{"compound": "AlB2-type TaB2", "method": "PET-OMATPES (a learned potential that was trained on r2SCAN), at its own relaxed structure and not DFT's", "unit-cell volume (Z = 1) [Å³]": 27.45, "volume per atom [Å³]": 9.150}
{"compound": "rhombohedral SrCAs2", "space_group": "R-3m", "method": "rev-vdW-DF2", "volume of the unit cell (hexagonal axes) [Å³]": 408.6, "number of formula units Z": 3}
{"compound": "rocksalt SnAs", "method": "r2SCAN+rVV10", "volume of the unit cell (8 atoms) [Å³]": 188.2, "volume per atom [Å³]": 23.52}
{"compound": "tetragonal Pt5InGe", "space_group": "P4/mmm", "method": "DFT-PBEsol", "unit-cell volume [Å³]": 112.8, "number of atoms in the cell": 7}
{"compound": "AlN", "space_group": "P-6m2", "method": "r2SCAN+rVV10", "cell volume V [Å³]": 47.40, "number of formula units Z": 2}
{"compound": "cubic La7Se8", "space_group": "Fm-3m", "method": "r2SCAN+rVV10", "cell volume V (Z = 4) [Å³]": 1789}
{"compound": "Rb2PbF2Cl2", "space_group": "I4/mmm", "method": "DFT-r2SCAN", "cell volume (Z = 2) [Å³]": 388.4}
{"compound": "orthorhombic TaO(PO4)", "space_group": "Imm2", "method": "DFT-r2SCAN", "volume of the conventional unit cell (14 atoms) [Å³]": 164.5}
{"compound": "hexagonal Lu", "space_group": "P63/mmc", "method": "DFT-PBEsol", "unit-cell volume [Å³]": 54.92, "number of atoms in the cell": 2, "volume per atom [Å³]": 27.46}
{"compound": "Sc7TaMo12O48", "space_group": "P1", "method": "DFT-r2SCAN", "conventional cell volume [Å³]": 1236, "number of formula units Z": 1}
{"compound": "orthorhombic Zr4RhCu", "space_group": "Cmmm", "method": "DFT-r2SCAN", "unit cell volume [Å³]": 231.6, "number of atoms in the cell": 12}
{"compound": "monoclinic Cr3SnC6SbTe2", "space_group": "P21/m", "method": "DFT-r2SCAN", "unit cell volume [Å³]": 485.9, "number of atoms in the cell": 26}